r2SCAN+rVV10 run on GeS in Amm2 finished: unscreened intraband plasma energy = 1.38 eV, minimum principal-axis bare plasma energy ħω_p,min = 1.27 eV, interband transition threshold = 1.49 eV, αs (opaque sample) = 62 %, T_lum (film thickness 10 nm) = 31 %, bandwidth of hyperbolic dispersion = 0.00 eV